Computed values

| Crystal | Symmetry | Functional | Remark | Result |
|---|---|---|---|---|
| rhombohedral Ni$_{4}$MgSc$_{3}$ | R$\bar{3}$m | r2SCAN | - | enthalpy of formation -0.4 eV/atom |
| monoclinic Hg$_{2}$PbRb$_{2}$Se$_{4}$ | C2/m | r²SCAN+rVV10 | - | electron mass parallel to the b-axis 0.19 mₑ; electron effective mass at 22° from the normal to the ab plane 0.49 mₑ; conduction-band effective mass along the [10$\bar{1}$] axis 1.0 mₑ |
| C14H19N3O3 | P-1 | r²SCAN+rVV10 | - | effective mass of electrons 6.90 mₑ |
| trigonal Al$_{2}$Zn$_{3}$Cu$_{4}$ | P$\bar{3}$m1 | r2SCAN | - | bulk elastic modulus 132 GPa |
| tetragonal ZnBa$_{2}$S$_{2}$F$_{2}$ | P$\bar{4}$m2 | HSE06 | - | calculated smallest valence-to-conduction band separation at the same k-point 3.30 eV; calculated E$_{g}$^SOC 3.27 eV |
| orthorhombic Sn$_{2}$Ag$_{3}$Mg$_{2}$ | Immm | r2SCAN | - | plasma energy ħω_p 6.52 eV; root mean square (RMS) electron velocity on the Fermi surface 10.8 ×10⁵ m/s; electrical resistivity times electron MFP 12.9 ×10⁻¹⁶ Ω m²; ħω_p,min 6.35 eV; max. plasma freq. 6.67 eV; ρ$_{0λ}$ along the best axis 12.6 ×10⁻¹⁶ Ω m² |
| tetragonal Al$_{6}$MnLa | P4/mmm | r2SCAN | - | bulk elastic modulus 78 GPa |
| orthorhombic Tl$_{4}$TeSe$_{2}$ | Cmcm | r²SCAN+rVV10 | - | 450 nm reflectance 35 %; 550 nm reflectance 33 %; 633 nm reflectance 35 %; 650 nm reflectance 37 % |
| orthorhombic Pd$_{5}$La$_{2}$Si$_{3}$ | Cmc2$_{1}$ | r2SCAN | - | plasma energy ħω_p 2.68 eV; root mean square (RMS) electron velocity on the Fermi surface 3.04 ×10⁵ m/s; electrical resistivity times electron MFP 22.7 ×10⁻¹⁶ Ω m²; ħω_p,min 1.91 eV; max. plasma freq. 3.56 eV; ρ$_{0λ}$ along the best axis 13.8 ×10⁻¹⁶ Ω m² |
| rhombohedral MgCaTe$_{2}$ | R$\bar{3}$m | r²SCAN+rVV10 | - | magnetization M 0.0 μB per atom |
| amorphous Si$_{0.6}$Ca$_{0.4}$O$_{1.6}$/Si$_{3}$Ge interface | - | r²SCAN with hybrid band edges | a learned potential made the glass; this method failed its lab check | CBO (Si$_{0.6}$Ca$_{0.4}$O$_{1.6}$ relative to Si$_{3}$Ge) 2.541 eV; VBO (hole barrier) 4.429 eV |
| lithium tetrabromoaluminate | #82 | r²SCAN+rVV10 | - | enthalpy of formation -1.4 eV/atom |
| rhombohedral Zr$_{4}$InSe$_{8}$ | R$\bar{3}$m | r²SCAN+rVV10 | - | magnetization M 0.0 μB per atom |
| KY(TeO3)2 | Pnma | RPBE | - | enthalpy of formation -1.8 eV/atom |
| orthorhombic CoVZr | Amm2 | r2SCAN | - | average net Bader charge per Zr atom 1.23 e; average net Bader charge per V atom 0.02 e; average net Bader charge per Co atom -1.25 e |
| hexagonal CuNi$_{5}$ | P$\bar{6}$m2 | r2SCAN | - | elastic tensor component C$_{11}$ 341 GPa; elastic tensor component C$_{12}$ 157 GPa; elastic tensor component C$_{13}$ 115 GPa; elastic tensor component C$_{33}$ 361 GPa; elastic tensor component C$_{44}$ 59.7 GPa |